DFT results

compound & space group & functional & result \\
\hline
WSTe & P63mc & DFT-LDA & volume of the unit cell (6 atoms) 120.4 Å³ \\
Ca2ZrSnO6 & I4/m & r2SCAN meta-GGA & volume of the unit cell (Z = 2) 258.5 Å³ \\